Computed values

[r2SCAN meta-GGA] tetragonal Rb2Ti2Nb5O10 [I4/mmm, no. 139]: conventional cell volume = 535.0 Å³, number of formula units Z = 2
[HSE06 hybrid DFT] rhombohedral Ta2NbWO6 [R3, no. 146]: unit cell volume (hexagonal axes, Z = 3) = 334.5 Å³
[r2SCAN+rVV10] Cd2FeI6 [P-31m]: conventional cell volume = 311.1 Å³, number of formula units Z = 1
[DFT (PBEsol)] Cs2CdSn3Se8 [P212121]: cell volume = 1850 Å³, number of formula units Z = 4
[r2SCAN+rVV10] cubic PdS2 [Fd-3m, no. 227]: cell volume (48 atoms) = 956.6 Å³, volume per atom = 19.93 Å³
[PET-OMat-S+D3(BJ) (machine-learned potential)] trigonal BiSCl [P3m1, no. 156]: cell volume (Z = 1) = 83.93 Å³
[DFT (PBE)] PtCu3 [P2/m]: unit cell volume (Z = 1) = 52.69 Å³
[HSEsol] RbScCl3 [P63/mmc]: unit-cell volume (Z = 2) = 268.1 Å³, volume per atom = 26.81 Å³
[r2SCAN meta-GGA] triclinic Ni5V2O8F4 [P-1, no. 2]: volume of the conventional unit cell = 209.4 Å³, number of formula units Z = 1
[r2SCAN meta-GGA] tetragonal ThAg8Al4 [I4/mmm, no. 139]: unit cell volume = 480.0 Å³, number of atoms in the cell = 26
[DFT-LDA] AuGd [Pm-3m]: cell volume (Z = 1) = 44.60 Å³
[DFT-LDA] trigonal Zn2PI [P3m1, no. 156]: unit-cell volume = 94.75 Å³, number of atoms in the cell = 4
[PET-OMat-S (machine-learned potential)] fluorite CdF2 [Fm-3m]: unit-cell volume (Z = 4) = 165.6 Å³, volume per atom = 13.80 Å³
[HSE06 hybrid DFT] triclinic Na3LiRe4O16 [P1, no. 1]: cell volume V = 447.8 Å³, number of formula units Z = 1, volume per atom = 18.66 Å³
[DFT (PBEsol)] tetragonal Sc5IrNi4 [P4/mmm, no. 123]: cell volume (Z = 1) = 154.4 Å³
[r2SCAN meta-GGA] Mo2GeSi3 [P4mm]: volume of the conventional unit cell (6 atoms) = 82.68 Å³, volume per atom = 13.78 Å³
[r2SCAN+D3(BJ)] hexagonal InGaSSe [P6_3mc, no. 186]: conventional cell volume = 203.6 Å³, number of atoms in the cell = 8, volume per atom = 25.45 Å³
[r2SCAN meta-GGA] Co2Pd2Ni3 [R3m]: volume of the unit cell (hexagonal axes) = 253.5 Å³, number of formula units Z = 3
[r2SCAN meta-GGA] cubic Ca2IrAu [Fm-3m, no. 225]: unit cell volume = 339.4 Å³, number of formula units Z = 4
[r2SCAN meta-GGA] Lu2Ni2In [P4/mbm]: unit cell volume (10 atoms) = 185.6 Å³
[DFT-LDA] K4PbI6 [Pbam]: unit cell volume = 828.1 Å³, number of formula units Z = 2, volume per atom = 37.64 Å³
[r2SCAN+rVV10] monoclinic Bi3InS6 [P2_1/m, no. 11]: conventional cell volume (Z = 2) = 490.2 Å³
[PET-MAD-S 1.6 (machine-learned potential)] trigonal Mg4Zn4S5Se3 [P3m1, no. 156]: volume of the conventional unit cell = 357.5 Å³, number of formula units Z = 1, volume per atom = 22.35 Å³
[Stillinger-Weber (force field)] Zn2SSe [I-42m]: conventional cell volume = 685.6 Å³, number of atoms in the cell = 32